triclinic ScInSiGeO7 (space group P1, triclinic) was studied in r2SCAN, where its volume of the unit cell (Z = 1) equals 135.2 Å³.
Within r²SCAN+D4, trigonal GeSbBr (space group P-3m1, trigonal) is found to have a volume of the unit cell (Z = 2) of 196.5 Å³.
Within r2SCAN, tetragonal Li4Ni3Zn3 (space group P4/mmm, tetragonal) is found to have a volume of the unit cell (Z = 1) of 133.1 Å³.
Within r2SCAN, hexagonal BaSrPd4Ge2 (space group P-6m2, hexagonal) is found to have a volume of the unit cell (8 atoms) of 181.0 Å³ and a volume per atom of 22.63 Å³.
Within r²SCANh, hexagonal La3CuSiS7 (space group P63, hexagonal) is found to have a volume of the unit cell of 542.2 Å³ and a number of formula units Z of 2.
Within HSE06, tetragonal AgBiW2O8 (space group I-4, tetragonal) is found to have a volume of the unit cell of 328.3 Å³ and a number of atoms in the cell of 24.
tetragonal Au5NiAs (space group P4/mmm, tetragonal) was studied in BEEF-vdW, where its volume of the unit cell equals 131.9 Å³ and its number of atoms in the cell equals 7.
orthorhombic Rb2Pd3Se4 (space group Fddd, orthorhombic) was studied in PET-OMat-S (machine-learned potential), where its volume of the unit cell equals 2063 Å³ and its number of atoms in the cell equals 72.
Within PET-OMat-S (machine-learned potential), trigonal PbMn2Cl6 (space group P-31m, trigonal) is found to have a volume of the unit cell of 236.3 Å³ and a number of atoms in the cell of 9.
Within SG4, rhombohedral InB4NP4 (space group R3m, rhombohedral) is found to have a volume of the unit cell (hexagonal axes, 30 atoms) of 368.8 Å³.
Within r²SCAN+rVV10, cubic K2TiBr6 (space group Fm-3m, cubic) is found to have a volume of the unit cell (36 atoms) of 1085 Å³.
Within r²SCAN+rVV10, tetragonal Na2AgTaS4 (space group I-4, tetragonal) is found to have a volume of the unit cell (16 atoms) of 376.3 Å³.
tetragonal FeRe2N3 (space group P4/mmm, tetragonal) was studied in r2SCAN, where its volume of the unit cell (Z = 1) equals 63.66 Å³.
tetragonal Zn8Ga15AlGe8N32 (space group I-4, tetragonal) was studied in r²SCANh, where its volume of the unit cell equals 1437 Å³ and its number of formula units Z equals 2.
Within HSE06, Mn2Ti3O8 (space group P4332) is found to have a volume of the unit cell of 620.4 Å³ and a number of formula units Z of 4.
Li3BiHgS4 (space group Cm) was studied in r²SCAN+rVV10, where its volume of the unit cell equals 769.0 Å³ and its number of formula units Z equals 4.
Within r2SCAN, monoclinic Sr2Sn4Te5S (space group C2/m, monoclinic) is found to have a volume of the unit cell of 789.2 Å³ and a number of formula units Z of 2.
Within r2SCAN, NaLi2O3 (space group R32) is found to have a volume of the unit cell (hexagonal axes) of 363.1 Å³ and a number of atoms in the cell of 36.
Within r²SCAN+rVV10, orthorhombic HgZn2Te2S (space group Cmc21, orthorhombic) is found to have a volume of the unit cell of 646.3 Å³ and a number of atoms in the cell of 24.
CaLaCu (space group Cmcm) was studied in r2SCAN, where its volume of the unit cell (Z = 4) equals 372.1 Å³.
orthorhombic CaNiGe2 (space group Cmcm, orthorhombic) was studied in r2SCAN, where its volume of the unit cell equals 291.4 Å³ and its number of atoms in the cell equals 16.
BiICl2 (space group C2) was studied in vdW-DF3-opt2, where its volume of the unit cell (Z = 4) equals 574.2 Å³.
orthorhombic LaAgPt2Zn2 (space group Cccm, orthorhombic) was studied in PET-OMAD-S (machine-learned potential), where its volume of the unit cell equals 435.2 Å³, its number of formula units Z equals 4 and its volume per atom equals 18.13 Å³.
cubic Pt2CuLi (space group Fm-3m, cubic) was studied in LDA, where its volume of the unit cell (Z = 4) equals 201.2 Å³.